{"compound": "Ca1 Ir1 O6 Tl2", "space_group": "P21/c", "method": "DFT (r2SCAN)", "mean Bader charge (Tl) [e]": 1.37, "mean Bader charge (Ca) [e]": 1.60, "mean Bader charge (Ir) [e]": 2.03, "mean Bader charge (O) [e]": -1.06}
{"compound": "Co3 Fe1 Nb2", "space_group": "P63/mmc", "method": "DFT (r2SCAN)", "mean Bader charge (Nb) [e]": 0.92, "mean Bader charge (Fe) [e]": -0.13, "mean Bader charge (Co) [e]": -0.57}
{"compound": "Fe1 Ga3 Hf4", "space_group": "Pmm2", "method": "DFT (r2SCAN)", "mean Bader charge (Hf) [e]": 1.35, "mean Bader charge (Fe) [e]": -1.32, "mean Bader charge (Ga) [e]": -1.35}
{"compound": "Mg1 Na1 O2 Rb1", "space_group": "C2/c", "method": "DFT (r2SCAN)", "mean Bader charge (Rb) [e]": 0.79, "mean Bader charge (Na) [e]": 0.84, "mean Bader charge (Mg) [e]": 1.70, "mean Bader charge (O) [e]": -1.67}